DFT results

Ti2Cr2AlC3 [P63/mmc] (double counting: fixed, bands: r2scan, kelvin: 600) was studied in r²SCAN+DMFT at 600 K with a fixed double counting, where its spectral weight on magnetic ions normalised to the total at the poorer edge of the DMFT energy gap, assigned 0 if there is no gap or a broad band sets it equals 0.00 % and its electronic heat capacity coefficient by DMFT equals 16 mJ/(mol K²).
La2C2Cl [C2/c] was studied in DFT-r2SCAN, where its energy above the hull (EAH) equals 0.0 meV per atom, its cohesive energy of the solid equals 6.03 eV atom⁻¹, its density of states at the Fermi level equals 0.25 per eV per atom, its unenhanced Sommerfeld coefficient γ equals 2.90 mJ/(mol K²) and its volumetric mass density equals 5.31 g/cc.
Within PBEsol+DMFT, Hf2VSe4Te2 [C2/m] (at 1.5 GPa) is found to have a Sommerfeld coefficient of 57.726 mJ/(mol K²).
Pd3Ag [Pm-3m] (-0.75% biaxial strain in the (001) plane) was studied in PBEsol+DMFT, where its Sommerfeld coefficient equals 12.144 mJ/(mol K²).
CaMg₃In₂ [C2/m] was studied in DFT-r2SCAN, where its energy above the hull (EAH) equals 31 meV per atom, its cohesive energy of the solid equals 2.27 eV atom⁻¹, its density of states at the Fermi level equals 0.36 per eV per atom, its unenhanced Sommerfeld coefficient γ equals 5.16 mJ/(mol K²) and its volumetric mass density equals 3.77 g/cc.
Within r²SCAN+rVV10, BaTaSe₃ [P6₃/mmc] is found to have an energy above the hull (EAH) of 0.0 meV per atom, a cohesive energy of the solid of 5.27 eV atom⁻¹, a density of states at the Fermi level of 0.25 per eV per atom, an unenhanced Sommerfeld coefficient γ of 3.00 mJ/(mol K²), a volumetric mass density of 7.06 g/cc and a ΔHf (incl. SOC) of -1.534 eV atom⁻¹.
K₅Au₄Cd₄ [I4/m] was studied in r²SCAN, harmonic, where its DFT (r2SCAN) vibrational entropy at T = 298 K equals 685 J/(mol K), its max. phonon frequency at q = 0 (r2SCAN, without NAC) equals 129 cm^-1, its r2SCAN most negative phonon frequency (0 if no imaginary modes) equals 0 cm^-1, its frequency of the lowest-lying optic mode at the Brillouin-zone centre (r²SCAN, imaginary taken as negative) equals 23 cm^-1, its average phonon frequency (r2SCAN) equals 78 cm^-1 and its r2SCAN ZPE equals 14.5 meV per atom.
CuSiSbS [R3m] was studied in DFT-PBEsol, where its standard entropy at 298.15 K equals 124.60 J/(mol K).
Within DFT-r2SCAN, CrRh₄Ge₂ [R-3m] is found to have an energy above the hull (EAH) of 21 meV per atom, a cohesive energy of the solid of 5.15 eV atom⁻¹, a density of states at the Fermi level of 0.28 per eV per atom, an unenhanced Sommerfeld coefficient γ of 4.62 mJ/(mol K²) and a volumetric mass density of 9.95 g/cc.
Within PBEsol+DMFT, CoSiN₂ [P6₃/mmc] is found to have a Sommerfeld coefficient of 6.456 mJ/(mol K²).
WMn3Ni12 [P4/mmm] was studied in DFT-r2SCAN, where its energy above the hull (EAH) equals 14 meV per atom, its cohesive energy of the solid equals 4.75 eV atom⁻¹, its density of states at the Fermi level equals 0.56 per eV per atom, its unenhanced Sommerfeld coefficient γ equals 21.0 mJ/(mol K²), its volumetric mass density equals 9.65 g/cc and its ΔHf (incl. SOC) equals -0.153 eV atom⁻¹.
Within DFT-r2SCAN, Y2RuCuC [P4/mmm] is found to have an energy above the hull (EAH) of 17 meV per atom, a cohesive energy of the solid of 5.56 eV atom⁻¹, a density of states at the Fermi level of 0.44 per eV per atom, an unenhanced Sommerfeld coefficient γ of 5.20 mJ/(mol K²) and a volumetric mass density of 6.30 g/cc.